Calculated properties

PBEsol gives Ni2S4V in I-42m a magnetic moment per formula unit of 0.00 μB.
r²SCAN+rVV10 gives Li2Rh2C in P4/mmm a net magnetic moment of 0.00 μB/formula unit.
r2SCAN gives V4Al in Immm a net magnetic moment per f.u. of 0.00 μB.
PBE gives InFeO3 in R32 a total spin moment per formula unit of 0.00 μB.
r2SCAN gives Ba4O7 in I4/mmm a total magnetic moment of 0.00 μB per formula unit.
r²SCAN+rVV10 predicts that AlAsBe2GaSbTe2 in R3m has a total spin moment per formula unit of 0.00 μB.
HSEsol predicts that Ge15S8Se28Si3 in C2 has a total spin moment of 0.00 μB per formula unit.
HSE06 predicts that As2OSr4 in I4/mmm has a net magnetic moment per f.u. of 0.00 μB.
r2SCAN predicts that B2K2O6Ti in R-3m has a net moment per formula unit of 0.00 μB.
PBE gives Sc4Ni5Sn4 in P-43m a net moment per formula unit of 0.00 μB.
r²SCAN+rVV10 gives HMnO4Sr2 in P21 a magnetic moment of 0.00 μB/formula unit.
PBEsol predicts that SrLa4NiS4 in Cmcm has a net magnetic moment per f.u. of 0.00 μB.
r2SCAN gives HgZr3 in Pm-3m a magnetic moment of 0.00 μB/formula unit.
PBEsol gives MnPb2 in I4/mcm (remark: not the ground state) a magnetic moment per formula unit of 3.18 μB.
r2SCAN gives La3NiS7Si in P1 a net magnetic moment of 0.00 μB/formula unit.
r2SCAN predicts that As4HfZr in P21/m has a total magnetic moment of 0.00 μB per formula unit.
PBE gives L12 Ni3Fe in Pm-3m a net moment per formula unit of 4.87 μB.
r2SCAN gives CsRh3PbTe2 in R-3m a magnetic moment of 1.23 μB/formula unit.
r2SCAN predicts that IrRuS4 in P21/c has a magnetic moment of 0.37 μB per formula unit.
PBE+D3 predicts that FeLa4S10Sb2 in Pbcm has a magnetic moment of 4.00 μB/formula unit.
optPBE-vdW predicts that CoFeNi2 in I4/mmm has a total spin moment of 5.57 μB per formula unit.
r²SCAN+D4 predicts that CuHf in P4/nmm has a net magnetic moment of 0.00 μB per formula unit.
r2SCAN gives Sr6Ce2O9 in Cmcm (remark: the magnetic order is undecided) a net magnetic moment of 2.00 μB per formula unit.
PBE+U gives BaO8V3 in P21/m (remark: other calculations of this phase find no net moment) a net magnetic moment of 1.00 μB/formula unit.